DFT results

hexagonal TiIrP in P6̄2m by PET-OMat-S (machine-learned potential) → cell volume (Z = 3) 127.4 Å³, volume per atom 14.16 Å³
cubic CaMg in Pm3̄m by rSCAN → cell volume (Z = 1) 63.00 Å³, volume per atom 31.50 Å³
trigonal BiInNbTe₅ in P3 by r2SCAN+rVV10 → cell volume 1084 Å³, number of atoms in the cell 32
CoPtNi2Si4 in Pm by PBEsol → volume of the unit cell 99.88 Å³, number of atoms in the cell 8
orthorhombic InBi in Pmmn by PBEsol → unit cell volume (4 atoms) 116.0 Å³
rhombohedral KSbO₃ in R3̄ by HSE06+D3 → cell volume V (hexagonal axes) 446.1 Å³, number of formula units Z 6
hexagonal Ca₂CoGe₃ in P6/mmm by PBE → unit-cell volume (12 atoms) 329.6 Å³, volume per atom 27.47 Å³
trigonal Sr₂CaSe₃ in P3̄m1 by SCAN → unit cell volume 174.9 Å³, number of atoms in the cell 6, volume per atom 29.15 Å³
HfTi3S8 in P-3m1 by rev-vdW-DF2 → volume of the unit cell (12 atoms) 232.1 Å³
cubic BaRhH₃ in Pm3̄m by r2SCAN → volume of the conventional unit cell (Z = 1) 59.70 Å³
rhombohedral BaGeF₆ in R3̄m by r2SCAN+rVV10 → cell volume (hexagonal axes) 325.0 Å³, number of formula units Z 3
tetragonal NdAs₂O₄Cl in P4/mmm by PBEsol → volume of the conventional unit cell 112.1 Å³, number of atoms in the cell 8
monoclinic Cl in P2₁/c by rVV10 → unit-cell volume 104.7 Å³, number of atoms in the cell 4
trigonal Ga₃AlSb₄ in P3m1 by PBEsol+D3 → unit cell volume (8 atoms) 226.0 Å³, volume per atom 28.25 Å³
monoclinic MgZnCd₂S₂Se₂ in Pm by HSE06 → volume of the conventional unit cell 200.0 Å³, number of formula units Z 1
lacunar spinel V₄GaSe₈ in F4̄3m by MACE-MPA-0 (machine-learned potential) → unit cell volume (52 atoms) 1083 Å³
monoclinic Sr₂ThLi₂S₅ in C2/m by MACE-MPA-0 (machine-learned potential) → unit-cell volume (Z = 2) 469.6 Å³
monoclinic Na₂ZnGe₂S₆ in Cc by HSE06 → volume of the unit cell 1057 Å³, number of formula units Z 4
hexagonal Sc₂Hf in P6̄m2 by r2SCAN → cell volume V 69.84 Å³, number of formula units Z 1
tetragonal ZrPtO₄ in I4₁md by r2SCAN → unit cell volume 287.9 Å³, number of formula units Z 4
tetragonal WO₃ in P4/nmm by PBE → cell volume V 114.6 Å³, number of formula units Z 2
tetragonal Ta₂MoC₂ in P4/nmm by r2SCAN → cell volume 962.4 Å³, number of formula units Z 16, volume per atom 12.03 Å³
thortveitite-type Co₂As₂O₇ by r2SCAN → volume of the conventional unit cell (Z = 2) 260.3 Å³, volume per atom 11.83 Å³
RuCo in R-3m by PBEsol (remark: not the ground state) → unit cell volume (hexagonal axes) 71.44 Å³, number of atoms in the cell 6